Task: estimate the r2SCAN shifted to the HSE06 gap result for Ca₃As₂F (C2/c).
Answer: index of refraction along b at a wavelength of 589 nm 2.71, refractive index at 35° from [001] at a wavelength of 589 nm 2.77 and refractive index n at 45° from [100] (λ = 589 nm) 3.28

Task: estimate the r2SCAN+U shifted to the HSE06 gap result for KFe(HPO₃)₂ (P6₃mc).
Answer: refractive index for 589 nm light polarised normal to the c axis 1.74 and index of refraction along c at a wavelength of 589 nm 1.66

Q: What does r2SCAN+U+rVV10 shifted to the HSE06 gap give for CsAgNiCl₆ (P312)?
A: The refractive index for 589 nm light polarised normal to the c axis is 2.56 and the index of refraction along c at a wavelength of 589 nm is 1.43.

Q: What does r2SCAN+rVV10 shifted to the HSE06 gap give for KScTeSe (R3m)?
A: The refractive index for 589 nm light polarised normal to the c axis is 3.12 and the index of refraction along c at a wavelength of 589 nm is 2.57.